Computed values

TM gives Cr2In2C [P63/mmc] (remark: another spin order may be lower) a magnetic moment of 0.67 μB/formula unit. r²SCAN predicts that niobium diboride [C2/m, #12] has a magnetic moment of 0.00 μB/formula unit.